Simulation summary

| crystal | symmetry | method | Debye-averaged speed of sound [km s⁻¹] | fastest elastic wave speed in any crystal direction [km s⁻¹] | minimum sound velocity over all directions [km s⁻¹] | longitudinal acoustic impedance of the polycrystalline aggregate [MRayl] | Cahill minimum thermal conductivity κ$_{min}$ at room temperature [W/(m·K)] |
|---|---|---|---|---|---|---|---|
| ZnYPS | P3m1 | DFT-r2SCAN | 3.54 | 6.12 | 2.61 | 23.9 | 0.79 |
| OsNaO$_{3}$ | R-3c | DFT-r2SCAN | 3.65 | 6.72 | 2.87 | 48.9 | 1.21 |
| Sc$_{2}$MgS$_{4}$ | P-3m1 | DFT-r2SCAN | 3.16 | 6.73 | 1.85 | 14.8 | 0.74 |
| CrAl$_{2}$FeO$_{6}$ | R3 | r2SCAN+U | 5.86 | 9.75 | 4.87 | 43.5 | 1.66 |
| BeBaSi$_{2}$Te$_{6}$ | P1 | r2SCAN+rVV10 | 1.79 | 3.48 | 1.05 | 15.3 | 0.34 |
| ZrGeO4 | I41/amd | DFT-r2SCAN | 4.51 | 9.08 | 2.74 | 42.1 | 1.32 |
| TlCsPo$_{2}$ | I4/mcm | r2SCAN+rVV10 | 1.16 | 2.20 | 0.97 | 14.6 | 0.19 |